DFT results

tetragonal lanthanum yttrium indium nitride La2YInN in P4/mmm, No. 123 by r2SCAN+rVV10 => bulk elastic modulus 78 GPa
RuCoAl in Cmcm, -0.8% biaxial strain in the (001) plane by r2SCAN meta-GGA => maximum first-shell Co–neighbour separation r_max 2.984 Å, strain perpendicular to the (001) plane 0.489 %
monoclinic sodium vanadium oxide NaV4O8 in Cm, No. 8 by r2SCAN+U shifted to the HSE06 gap => theoretical absorption onset relative to the band gap 0.06 eV, direct absorption onset at α = 10 μm⁻¹ 1.59 eV, α_dir(589 nm) 15 per μm, maximum theoretical PV efficiency for a 0.5-micrometer-thick absorber (direct absorption only) 30.3 %
Ca2Ir2Si in C2/c by r2SCAN + SOC (remark: The undoped crystal's own electrons and holes change the coefficient by 10 μV/K or more up to 10²¹ per cm³ at 300 K, up to 10²¹ at 600 K and up to 10²¹ at 900 K, and the second set's often at heavier doping and lower temperature too. Those values, of which some even have their sign reversed, hang on the overlap, and on giving electrons and holes the same relaxation time. HSE06 gives these bands no gap) => undoped electrical conductivity over relaxation time at 300 K 100 ×10¹⁸ per Ω m s, undoped electrical conductivity over relaxation time at 600 K 100 ×10¹⁸ per Ω m s, undoped electrical conductivity over relaxation time at 900 K 100 ×10¹⁸ per Ω m s
B-Ta2O5(20-1) surface, O termination above O (out of 3 O), Ta, O, 2 O (out of 3 O) and Ta, from the bulk band edges by HSE06 hybrid DFT => surface electron affinity χ 5.79 eV [lab value: Ta2O5 (phase not stated): surface electron affinity 3.3 eV]
tetragonal Os-Al compound OsAl2 in I4/mmm, No. 139 by HSEsol => magnetization M 0.00 Bohr magnetons per atom
orthorhombic Ir-Zn-Ga compound IrZnGa2 in Cmcm, No. 63 by r2SCAN meta-GGA => Fermi-level DOS projected onto Ir 5d orbitals (per eV per Ir atom) 0.50, Fermi-level DOS projected onto Zn 3d orbitals (per eV per Zn atom) 0.014, Fermi-level DOS projected onto Ga 4s orbitals (per eV per Ga atom) 0.038, Fermi-level DOS projected onto Ga 4p orbitals (per eV per Ga atom) 0.31
monoclinic Sc6C2O3N in C2/m, No. 12 by r2SCAN meta-GGA => electric field gradient Vzz at C 0.22 ×10²¹ V/m², EFG asymmetry parameter η at the C site 0.00, electric field gradient Vzz at N 0.80 ×10²¹ V/m², EFG asymmetry parameter η at the N site 0.02, absolute value of eQV_zz/h at the nitrogen nucleus 0.396 MHz, frequency of the uppermost N NQR line 0.299 MHz
Sr5As2OSe in Cmc21 by r2SCAN+rVV10 => Psp 15.0 μC/cm², upper limit of the energy barrier to polarisation reversal 29.9 meV/atom, potential-well depth of the polar phase (upper limit) 29.9 meV/atom, intrinsic coercive field Ec (upper bound) 31.6 MV/cm, energy difference ΔE (non-polar reference minus polar structure) 29.9 meV/atom
tetragonal Ti-Ru-Ir compound Ti5Ru4Ir in P4/mmm, No. 123 by r2SCAN meta-GGA => mean interband ε″ (800–2500 nm) 24
orthorhombic Ta-Mo compound Ta3Mo in Cmmm, No. 65 by r2SCAN meta-GGA => magnetization M 0.00 Bohr magnetons per atom
orthorhombic V-Cr-Ni compound V2CrNi in Ama2, No. 40 by r2SCAN meta-GGA => V/N 12.4 Å³ per atom
tetragonal calcium nickel germanide CaNiGe(100) surface in P4/nmm, No. 129, 8.3 Å thick film by SCAN+rVV10 => density of states N(E) averaged over approximately EF ± 0.2 eV 0.646 states/eV per atom
orthorhombic tantalum rhodium carbide Ta4RhC2 in Cmcm, No. 63 by r2SCAN meta-GGA => V/N 13.8 Å³ per atom
AuIrF6 in P-1 by r2SCAN meta-GGA => V/N 14.2 Å³ per atom
cubic magnesium palladium boride Mg2Pd6B in Fm-3m, No. 225 by r2SCAN meta-GGA => V/N 14.5 Å³ per atom
hexagonal Zr4SnAsN2 in P-6m2, No. 187 by r2SCAN meta-GGA => modulus of rigidity (G) 88.9 GPa, Young modulus 225 GPa, Poisson's ratio σ 0.27, crystallographic density Dx 7.32 g/cm³, bulk modulus 160 GPa, universal elastic anisotropy index 0.21
trigonal Yb2O2(CN2) in P-3m1, No. 164 by r2SCAN meta-GGA => logarithmic derivative of the magnetic moment with respect to volume 0.02, bulk modulus 134 GPa
orthorhombic Li-Tl compound Li2Tl in Cmcm, No. 63 by r2SCAN meta-GGA => mean atoms-in-molecules (AIM) basin volume for Li 4.1 Å3, mean atoms-in-molecules (AIM) basin volume for Tl 48.6 Å3
monoclinic ZnSeO3 in C2/m, No. 12 by r2SCAN+rVV10 => electric field gradient Vzz at Zn -1.14 ×10²¹ V/m², EFG asymmetry parameter η at the Zn site 0.45, absolute value of eQV_zz/h at the zinc nucleus 3.35 MHz, frequency of the uppermost Zn NQR line 0.970 MHz, electric field gradient Vzz at Se -36.0 ×10²¹ V/m², EFG asymmetry parameter η at the Se site 0.01
α-B6O by r2SCAN meta-GGA (remark: without LO-TO splitting) => maximum zone-center phonon frequency (no LO-TO splitting) 1156 cm⁻¹
tetragonal Pt-Au-Ga compound PtAuGa4 in P4/mmm, No. 123 by r2SCAN meta-GGA => absorptive part of the interband relative permittivity at 3 eV 17, absorptive part of the interband relative permittivity at 5 eV 4.2
LaAlSi2 in Pnma by r2SCAN meta-GGA => mean atoms-in-molecules (AIM) basin volume for La 22.4 Å3, mean atoms-in-molecules (AIM) basin volume for Al 9.9 Å3, mean atoms-in-molecules (AIM) basin volume for Si 24.6 Å3
tetragonal Mn(BH4)2 in I41/acd, No. 142 by r2SCAN meta-GGA => mn* parallel to the (001) plane 3.0 mₑ, effective mass of electrons along the crystallographic c axis 2.2 mₑ
orthorhombic BaCu6Ge2S8 in Pbcm, No. 57, vanadium-for-Cu substitution, Wyckoff 8e, x = 0.05, y = 0.0, z = 0.63 by r2SCAN with HSE06 band edges (remark: further charges may be stable) => (2−/3−) charge transition level above the VBM 2.08 eV, (2−/3−) charge transition level below the CBM 0.01 eV
monoclinic Ag3GeBr2F6 in C2/m, No. 12 by r2SCAN meta-GGA => ΔEf -1.62 eV/atom
rhombohedral magnesium cadmium oxide MgCdO2 in R3m, No. 160, Li-for-Mg substitution by r2SCAN with HSE06 band edges (remark: further charges may be stable) => zero-phonon line energy E_ZPL for capture of an electron by the defect with charge 0 1.39 eV, lattice reorganization energy λ (e⁻ capture, initial q = 0) 0.80 eV, mean phonon energy Eph for capture of an electron by the 0 charge state 49 meV, lower bound on the Huang–Rhys factor S for electron capture in charge state 0 16.4, classical CC-diagram barrier to nonradiative electron trapping by a defect of charge 0 0.11 eV, luminescence band maximum for radiative capture of an electron by the defect with charge 0 0.60 eV
tetragonal niobium vanadium oxide NbVO4 in I41md, No. 109 by GW (G₀W₀@r2SCAN) => theoretical bandgap 0.93 eV
hexagonal tantalum ruthenium germanide TaRuGe in P-6m2, No. 187 by r2SCAN meta-GGA => V/N 15.3 Å³ per atom
monoclinic cesium samarium zirconium sulfide Cs2Sm2ZrS6 in C2/m, No. 12 by r2SCAN+rVV10 shifted to the HSE06 gap => index of refraction at 589 nm for light polarized perpendicular to the ab-plane 2.25, real part of the refractive index for E ∥ a at 589 nm 2.43, refractive index n along [010] at λ = 589 nm 2.44
F-43m CuI(110)/Pnma GeS(001) interface by r2SCAN+rVV10 => ideal work of separation (W_sep) 0.241 J/m^2, minimum atom–atom distance between film and substrate 2.34 Å, interface dipole 0.0678 eV
monoclinic Mo2STe3 in C2/m, No. 12, isolated sheet, 4L by rVV10 => cleavage energy 0.50 J/m^2